Calculated properties

compound & space group & case & method & remark & result & lab value \\
\hline
tetragonal CuAu2Fe & P4/mmm, #123 & - & PET-OMat-S (machine-learned potential) & - & bulk modulus B 134 GPa & - \\
tetragonal C2H10Cl2N2Pt & P4/mnc, #128 & - & r2SCAN+rVV10 & - & EFG V_zz (N) -3.48 ×10²¹ V/m²; EFG asymmetry (N) 0.68; N quadrupolar coupling magnitude 1.72 MHz; N NQR frequency ν_NQR (highest line) 1.58 MHz; EFG V_zz (C) 3.36 ×10²¹ V/m²; EFG asymmetry (C) 0.01 & - \\
cubic CdPo & F-43m, #216 & temperature: 300 & Boltzmann equation in r2SCAN+rVV10 & - & r2SCAN Boltzmann-equation mean phonon linewidth relative to frequency at 300 K 3.13 %; ratio of coherence conductivity κ_c to total lattice thermal conductivity κ_L at 300 K (BTE with the r2SCAN functional) 2.45 % & - \\
PtSnSe & P213 & - & r2SCAN+rVV10 & - & total magnetic moment per atom 0.0 μB per atom & - \\
tetragonal CoZnMg14O16 & P4/mmm, #123 & - & r2SCAN+U & - & average on-site force constant of Mg 189 N/m; average on-site force constant of Zn 156 N/m; average on-site force constant of Co 200 N/m; average on-site force constant of O 194 N/m & - \\
orthorhombic Sc2SiP & Cmcm, #63 & - & DFT (r2SCAN) & - & average partial charge on scandium by Bader partitioning 1.59 e; average partial charge on silicon by Bader partitioning -1.35 e; average partial charge on phosphorus by Bader partitioning -1.83 e & - \\
AgInRuH6 & P312 & - & DFT (r2SCAN) & - & lowest zone-centre optic mode frequency (negative when imaginary) 67.02 cm⁻¹ & - \\
orthorhombic HfSiC2 & Pmc2_1, #26 & (001)-plane biaxial strain: -3.6% & DFT (PBEsol) & without LO-TO splitting & highest phonon wavenumber at q = 0 (without LO–TO splitting) 852 cm⁻¹ & - \\
orthorhombic AlCr5 & Cmmm, #65 & - & DFT (r2SCAN) & - & total magnetic moment per atom 0.5 μB per atom & - \\
TaV3Te8 & P-6m2 & - & r2SCAN+rVV10 & - & Ta 5d projected DOS at the Fermi level (states/eV per Ta atom) 0.93; V 3d projected DOS at the Fermi level (states/eV per V atom) 0.45; Te 5s projected DOS at the Fermi level (states/eV per Te atom) 0.005; Te 5p projected DOS at the Fermi level (states/eV per Te atom) 0.14 & - \\
CaF2-type CoSi2 & - & T/K = 600 & DFT (r2SCAN) & - & Λ_median of heat-carrying phonons 8.9 nm; median v_g of heat-carrying phonons 3.9 km/s; median lifetime of the phonons responsible for heat conduction 2.1 ps & - \\
cubic Au4PdYb & F-43m, #216 & - & DFT (PBEsol) & - & shear modulus (VRH average) 47.64 GPa; Hill-averaged Young's modulus 128.0 GPa; elastic tensor component C11 183.6 GPa; elastic tensor component C12 112.6 GPa; elastic tensor component C44 57.99 GPa; ν_H 0.343 & - \\
tetragonal V5B2S & I4/mcm, #140 & - & DFT (r2SCAN) & - & occupation n_3d per V atom 4.0; barycentre of the filled part of the V 3d band referenced to the Fermi energy -2.42 eV; occupation n_2p per B atom 2.7; barycentre of the filled part of the B 2p band referenced to the Fermi energy -4.06 eV; occupation n_3p per S atom 4.3; barycentre of the filled part of the S 3p band referenced to the Fermi energy -7.28 eV & - \\
orthorhombic Sn3MnTe4 & Cmmm, #65 & - & r2SCAN+rVV10 & metallic, and in good metals electrons carry most of the heat & Pugh ratio (K/G) 1.74; longitudinal acoustic velocity 3.68 km/s; speed of sound (transverse waves) 2.10 km/s; average sound velocity 2.33 km/s; Debye temperature 224 K; glass limit of κ_lat 0.46 W m-1 K-1 & - \\
tetragonal Pt5HfMg4 & P4/mmm, #123 & - & DFT (r2SCAN) & elastically unstable & crystallographic density D_x 12.9 g/cm3 & - \\
monoclinic Cu2AsO4Cl & P2_1/m, #11 & - & DFT (r2SCAN) & - & spacing between the uppermost valence band and the next one of like spin 0.00 eV & - \\
Fd-3m YIr2(110) on Pnma LaRhO3(100) & - & - & r2SCAN+rVV10 with HSE06 band edges & this method failed a lab check: a barrier's change between two metals on one substrate & Schottky barrier height for electrons 0.897 eV; Schottky barrier height for holes 1.25 eV & - \\
Ca2CuFeO3S & P4/nmm & - & DFT (r2SCAN) & has imaginary modes & minimum phonon frequency (negative if imaginary) -91 cm⁻¹; frequency of the highest phonon mode 738 cm⁻¹; highest long-wavelength LO phonon frequency ω_LO 737 cm⁻¹ & - \\
SC16 GaAs & Pa-3, #205 & +2% [001] uniaxial strain & DFT (PBEsol) & - & calculated electronic band gap 0.0 eV & GaAs (phase not stated): band gap = 1.43 eV (low-temperature grown) \\
trigonal MnMg2K3F9 & P-3m1, #164 & - & r2SCAN+U & - & ab-plane hole mass 13 m_0 & - \\
hexagonal OsMnB2 & P-6m2, #187 & - & DFT (r2SCAN) & - & modulus of rigidity 169 GPa; E 404 GPa & - \\
trigonal ordered Mg0.125Cd0.875S0.625Se0.375 & P3m1, #156 & - & SevenNet-0 (machine-learned potential) & without LO-TO splitting & highest phonon wavenumber at q = 0 (without LO–TO splitting) 322 cm⁻¹ & - \\
tetragonal NpCoRb2O6 & I4/mmm, #139 & - & r2SCAN+U & - & energy above the hull (EAH) 108 meV per atom; crystallographic density D_x 6.01 g/cm3; formation energy with SOC -2.187 eV atom⁻¹ & - \\
triclinic CsS3 & P-1, #2 & CB electrons & r2SCAN with spin–orbit coupling & - & peak τ-scaled power factor σS²/τ at 300 K 4.6 ×10¹⁰ W/(m K² s); peak τ-scaled power factor σS²/τ at 600 K 7.4 ×10¹⁰ W/(m K² s); peak τ-scaled power factor σS²/τ at 900 K 11 ×10¹⁰ W/(m K² s) & - \\